gadolinium silicide (GdSi) in Pnma, #62 by LDA -> local spin moment on Gd 7.00 μB
C15 GdPt2 by optB86b-vdW -> local spin moment on Gd 6.93 μB